r²SCAN predicts that hexagonal Ba3CrS5 [P6_3/mcm, #193] has a barium electric field gradient (Vzz) of -13.8 ×10²¹ V/m², an electric field gradient asymmetry η at the barium nucleus of 0.80, a magnitude of the Ba quadrupole coupling constant of 78.7 MHz, a highest zero-field quadrupole resonance frequency of the Ba nuclei of 43.3 MHz, a chromium electric field gradient (Vzz) of -0.64 ×10²¹ V/m² and an electric field gradient asymmetry η at the chromium nucleus of 0.00.
r²SCAN gives tetragonal YAgAuSi2 [I-4m2, #119] an yttrium electric field gradient (Vzz) of 1.20 ×10²¹ V/m², an electric field gradient asymmetry η at the yttrium nucleus of 0.00, a silver electric field gradient (Vzz) of -3.24 ×10²¹ V/m² and an electric field gradient asymmetry η at the silver nucleus of 0.00.
r²SCAN gives MgHfPd2Cu2Al2 [P-4m2] a copper electric field gradient (Vzz) of 1.10 ×10²¹ V/m², an electric field gradient asymmetry η at the copper nucleus of 0.41, a magnitude of the Cu quadrupole coupling constant of 5.87 MHz and a highest zero-field quadrupole resonance frequency of the Cu nuclei of 3.02 MHz.
r²SCAN predicts that CaC2 [R-3m] has a calcium electric field gradient (Vzz) of 2.43 ×10²¹ V/m², an electric field gradient asymmetry η at the calcium nucleus of 0.00, a magnitude of the Ca quadrupole coupling constant of 2.40 MHz, a highest zero-field quadrupole resonance frequency of the Ca nuclei of 0.513 MHz, a carbon electric field gradient (Vzz) of -6.69 ×10²¹ V/m² and an electric field gradient asymmetry η at the carbon nucleus of 0.00.